CoPd₂Si₆ (Immm)
functional: PBE
cell volume V: 271.2 Å³
number of atoms in the cell: 18

LiAgMnS₂ (Fdd2)
functional: BEEF-vdW
cell volume V (Z = 8): 793.2 Å³
volume per atom: 19.83 Å³

LiVI₃ (P6₃/mmc)
functional: HSE06
remark: not the ground state
conventional cell volume: 373.1 Å³
number of atoms in the cell: 10
volume per atom: 37.31 Å³

Cu₅ZnSi (P4/mmm)
functional: r2SCAN
cell volume: 89.39 Å³
number of atoms in the cell: 7

SrCaSc₂Sb₂O₂ (Pmm2)
functional: rVV10
unit cell volume: 198.0 Å³
number of formula units Z: 1

MgCd₅S₆ (R3)
functional: r2SCAN
volume of the unit cell (hexagonal axes, 36 atoms): 897.1 Å³

AlGaO₃ (R32)
functional: SevenNet-l3i5 (machine-learned potential)
unit-cell volume (hexagonal axes): 281.5 Å³
number of atoms in the cell: 30

Au₃VO₄ (I4̄2m)
functional: r2SCAN
cell volume: 247.1 Å³
number of atoms in the cell: 16
volume per atom: 15.45 Å³

Pd₃NiSb₈ (R3̄)
functional: r2SCAN
volume of the conventional unit cell (hexagonal axes, Z = 3): 809.4 Å³

Cd₅Se₂Te₃ (I4̄m2)
functional: PET-OMAD-S (machine-learned potential)
volume of the unit cell: 634.2 Å³
number of formula units Z: 2
volume per atom: 31.71 Å³

C₄₀H₂₄F₄N₂O₈Rh₂ (P1̄)
functional: r2SCAN+rVV10
unit cell volume (Z = 1): 940.8 Å³

covellite copper monosulfide (P6₃/mmc)
functional: HSE06
cell volume V (12 atoms): 206.3 Å³